Simulation summary

Crystal  Space group  System  Functional  Remark  Calculated band gap [eV]
tetragonal Ir₅CuAl₄ intermetallic  P4/mmm, tetragonal  on the lattice of Ni5CuAl4  HSE06  -  0.00
NdAlO3  R-3c  -  HSE06  4f levels left out  5.75
Ta2Fe3Ga  P63/mmc  (10-10) surface, 4.2 Å film  HSEsol  -  0.00
monoclinic Cu₂CdSiSe₃S  Cm, monoclinic  -  HSE06  -  1.69